Computed values

DFT (r2SCAN) gives monoclinic AuC4Cs2N4Rb (Cc) (remark: doubtful) a hole mass (harmonic mean over directions) of 7.494 m_e.

DFT (r2SCAN) predicts that tetragonal intermetallic MgHfNi2Bi2 (I-42d) (300 K) has a median free path (heat carriers) of 69 nm, a median speed (heat carriers) of 2.1 km/s and a median lifetime (heat carriers) of 26 ps.

r²SCAN+rVV10 predicts that rhombohedral Bi3SbTe6 (R3m) has a shear modulus of 19 GPa and a Young's modulus of 47 GPa.

DFT (r2SCAN) gives orthorhombic intermetallic Sc2Zn3Al3 (Pmmm) an interband ε2 (3 eV) of 14 and an interband ε2 (5 eV) of 12.

PET-MAD-S 1.6 (machine-learned potential) gives rhombohedral Bi2PS (R-3m) (with the lattice vectors of Bi2AsS) (remark: doubtful: it relaxed to a cell whose proportions differ from the given one's by over 8%) a lowest optical phonon at the zone centre (negative if imaginary) of 44.73 cm⁻¹.

DFT (r2SCAN) predicts that CdAu2SnS4 (P2/c) has a density of 6.55 g/cm³, an energy above competing phases of 26 meV/atom and a cohesive energy of 3.28 eV/atom.

r²SCAN with HSE06 band edges predicts that the point defect C(N) in L-FMg2N (remark: further charges may be stable) has a unpaired electrons (charge +1) of 2, a unpaired electrons (charge 0) of 1 and a unpaired electrons (charge -1) of 0.00.

DFT (r2SCAN) predicts that Sr2Ag3In4Ga (P-4m2) has a mean Bader charge (Sr) of 1.41 e, a mean Bader charge (Ag) of -0.70 e, a mean Bader charge (In) of -0.10 e and a mean Bader charge (Ga) of -0.32 e.

r²SCAN+D3(BJ) gives TlGa3O4Cl4 (Fmm2) a formation energy of -1.51 eV per atom.

SOGGA11 predicts that the point defect Ag(Ru) in hexagonal close-packed ruthenium (Ag doping level: 2.78%) has a density of states within about 0.4 eV of the Fermi level of 0.802 states/eV per atom.

DFT (r2SCAN) gives CrFe3P4 (Pm) an elastic constant (C11) of 360 GPa, an elastic constant (C12) of 86.5 GPa, an elastic constant (C13) of 106 GPa, an elastic constant (C22) of 240 GPa, an elastic constant (C23) of 74.8 GPa and an elastic constant (C33) of 344 GPa.

DFT (r2SCAN) predicts that rhombohedral AsSb2Te (R-3m) has a formation energy of 0.06 eV per atom.